Simulation summary

hybrid DFT (HSE06) gives orthorhombic Ga2MgN4Si (Pmn2_1, orthorhombic) (temperature: 300) a highest principal lattice thermal conductivity at 300 K from the Peierls–Boltzmann equation with the HSE06 hybrid functional of 82.27 W/(m K), an isotopically pure mean κ_L at 300 K (HSE06, BTE) of 80.41 W/(m K), a relative weight of the four-phonon channel in the scattering of phonons that carry heat, from HSE06-based Boltzmann transport at 300 K of 2.0 %, a Λ at κ_cum/κ_L = 0.5 (HSE06 phonon BTE, 300 K) of 435.1 nm, a lattice contribution to the a-axis thermal conductivity at 300 K (HSE06 + BTE) of 82.27 W/(m K) and a lattice thermal conductivity κ_b at 300 K from HSE06 BTE calculations of 71.79 W/(m K).
hybrid DFT (HSE06) predicts that cubic Au3Ge2P6Si3 (I-43m, cubic) (temperature: 300) has a highest principal lattice thermal conductivity at 300 K from the Peierls–Boltzmann equation with the HSE06 hybrid functional of 0.49 W/(m K), an isotopically pure mean κ_L at 300 K (HSE06, BTE) of 0.51 W/(m K), a relative weight of the four-phonon channel in the scattering of phonons that carry heat, from HSE06-based Boltzmann transport at 300 K of 20.6 %, a Λ at κ_cum/κ_L = 0.5 (HSE06 phonon BTE, 300 K) of 1.5 nm, a lattice contribution to the a-axis thermal conductivity at 300 K (HSE06 + BTE) of 0.49 W/(m K) and a lattice thermal conductivity κ_b at 300 K from HSE06 BTE calculations of 0.49 W/(m K).